Calculated properties

When rhombohedral Bi1 In3 O8 Sr2 (R3m) is calculated with r2SCAN, the vibrational entropy (50 K) is 34 J/(mol K), the vibrational entropy (100 K) is 102 J/(mol K), the vibrational entropy (200 K) is 237 J/(mol K), the vibrational entropy (298 K) is 344 J/(mol K), the vibrational entropy (600 K) is 566 J/(mol K) and the vibrational entropy (1000 K) is 739 J/(mol K). When orthorhombic Mo1 W2 (Fmmm) is calculated with r2SCAN, the energy above hull is 6 meV/atom, the cohesive energy is 7.19 eV/atom, the states at Fermi level is 0.42 per eV per atom, the unenhanced Sommerfeld coefficient is 2.97 mJ/(mol K²), the density is 16.22 g/cm³ and the formation energy with spin-orbit coupling is 0.006 eV/atom. When orthorhombic Co1 Fe2 (Cmcm) is calculated with r2SCAN, the energy above hull is 0.0 meV/atom, the cohesive energy is 4.85 eV/atom, the states at Fermi level is 0.35 per eV per atom, the unenhanced Sommerfeld coefficient is 2.46 mJ/(mol K²) and the density is 8.22 g/cm³. When monoclinic Sn2 Sr1 Zn3 (C2/m) is calculated with r2SCAN, the energy above hull is 105 meV/atom, the cohesive energy is 2.37 eV/atom, the states at Fermi level is 0.26 per eV per atom, the unenhanced Sommerfeld coefficient is 3.72 mJ/(mol K²), the density is 6.10 g/cm³ and the formation energy with spin-orbit coupling is -0.244 eV/atom. We ran r2SCAN on orthorhombic Al2 Hf1 Pd1 (Cmcm) and found that its energy above hull is 47 meV/atom, its cohesive energy is 5.11 eV/atom, its states at Fermi level is 0.32 per eV per atom, its unenhanced Sommerfeld coefficient is 3.04 mJ/(mol K²), its density is 8.40 g/cm³ and its formation energy with spin-orbit coupling is -0.696 eV/atom. We ran r2SCAN, harmonic, at constant volume on Ba2PtAu (Amm2) and found that its harmonic heat capacity at 298 K by r2SCAN is 98.8 J/(mol K). When tetragonal C1 Ca1 Co1 (P4/nmm) is calculated with PBEsol+DMFT, the electronic heat capacity coefficient γ is 3.912 mJ/(mol K²). When Cr2AlC (Cr2AlC type, P63/mmc) is measured, the Sommerfeld coefficient is 15.12 mJ/(mol K²) (specific heat). We ran PBEsol+DMFT on rhombohedral chromium aluminium carbide (Cr2AlC) (R3m) and found that its electronic heat capacity coefficient γ is 9.088 mJ/(mol K²). We ran r2SCAN on orthorhombic Cr1 In2 O8 Te1 (Cmmm) and found that its isochoric heat capacity (50 K) is 28 J/(mol K), its isochoric heat capacity (100 K) is 85 J/(mol K), its isochoric heat capacity (200 K) is 172 J/(mol K), its isochoric heat capacity (298 K) is 222 J/(mol K), its isochoric heat capacity (600 K) is 275 J/(mol K) and its isochoric heat capacity (1000 K) is 290 J/(mol K). We ran r2SCAN on Mn2NiIr9 (P4/mmm) and found that its energy above hull is 47 meV/atom, its cohesive energy is 6.40 eV/atom, its states at Fermi level is 0.90 per eV per atom, its unenhanced Sommerfeld coefficient is 25.4 mJ/(mol K²), its density is 19.06 g/cm³ and its formation energy with spin-orbit coupling is -0.141 eV/atom. We ran PBEsol, quasi-harmonic to first order, at constant pressure, with the electrons' part, if any on orthorhombic Co1 Re1 Tb1 (Imma) and found that its heat capacity at constant pressure at 300 K by PBEsol is 75.0 J/(mol K). We ran r2SCAN on hexagonal B7 Ir12 Sc2 (P-6) and found that its energy above hull is 72 meV/atom, its cohesive energy is 6.97 eV/atom, its states at Fermi level is 0.37 per eV per atom, its unenhanced Sommerfeld coefficient is 18.1 mJ/(mol K²), its density is 15.8 g/cm³ and its formation energy with spin-orbit coupling is -0.436 eV/atom. When Ba5Mg4Ga (P4/mmm) is calculated with r2SCAN, the energy above hull is 50 meV/atom, the cohesive energy is 2.10 eV/atom, the states at Fermi level is 0.75 per eV per atom, the unenhanced Sommerfeld coefficient is 17.7 mJ/(mol K²) and the density is 3.54 g/cm³. We ran r2SCAN+rVV10 on glassy arsenic-selenium-sulfur (40 at.% As, 10 at.% Se and 50 at.% S) (remark: a learned potential made the glass) and found that its vibrational entropy at 300 K is 4.26 k_B per atom and its zero-point energy is 35.3 meV/atom. We ran r2SCAN on tetragonal As1 Co1 Pd5 (P4/mmm) and found that its energy above hull is 16 meV/atom, its cohesive energy is 4.23 eV/atom, its states at Fermi level is 0.29 per eV per atom, its unenhanced Sommerfeld coefficient is 4.83 mJ/(mol K²) and its density is 10.34 g/cm³. We ran r2SCAN+rVV10 on amorphous Ge38Sb19Se43 (remark: a learned potential made the glass) and found that its vibrational entropy at 300 K is 4.96 k_B per atom and its zero-point energy is 25.3 meV/atom. We ran PBEsol+DMFT on FeSi2 (Fm-3m) (+4.5% shear strain between [110] and [001]) and found that its electronic heat capacity coefficient γ is 9.225 mJ/(mol K²). When tetragonal Al2 Fe1 Rh1 (I4/mmm) is calculated with r2SCAN, the energy above hull is 30 meV/atom, the cohesive energy is 5.00 eV/atom, the states at Fermi level is 0.23 per eV per atom, the unenhanced Sommerfeld coefficient is 2.12 mJ/(mol K²) and the density is 6.81 g/cm³. We ran r2SCAN+rVV10 on orthorhombic Ba1 In2 Se2 Te2 (Cccm) and found that its isochoric heat capacity (50 K) is 89.6 J/(mol K), its isochoric heat capacity (100 K) is 138.6 J/(mol K), its isochoric heat capacity (200 K) is 163.8 J/(mol K), its isochoric heat capacity (298 K) is 169.4 J/(mol K), its isochoric heat capacity (600 K) is 173.6 J/(mol K) and its isochoric heat capacity (1000 K) is 174.3 J/(mol K). We ran PBEsol+DMFT on orthorhombic Co2 Ni1 Pt1 Si4 (Amm2) and found that its electronic heat capacity coefficient γ is 14.232 mJ/(mol K²). When In3PAsSb (P3m1) is calculated with PBEsol, the entropy at 298.15 K is 234.42 J/(mol K). When Zr2Ru12P7 (P-6) is calculated with r2SCAN, the energy above hull is 0.0 meV/atom, the cohesive energy is 6.06 eV/atom, the states at Fermi level is 0.13 per eV per atom, the unenhanced Sommerfeld coefficient is 6.5 mJ/(mol K²) and the density is 9.22 g/cm³. We ran r2SCAN+rVV10 on ZrTeSeS (P21/m) and found that its energy above hull is 53 meV/atom, its cohesive energy is 4.77 eV/atom, its states at Fermi level is 0.06 per eV per atom, its unenhanced Sommerfeld coefficient is 0.52 mJ/(mol K²), its density is 5.58 g/cm³ and its formation energy with spin-orbit coupling is -1.207 eV/atom. We ran r2SCAN on orthorhombic Ba1 Ni1 S3 Ti1 (Cmcm) and found that its energy above hull is 39 meV/atom, its cohesive energy is 4.97 eV/atom, its states at Fermi level is 0.23 per eV per atom, its unenhanced Sommerfeld coefficient is 3.30 mJ/(mol K²) and its density is 4.84 g/cm³.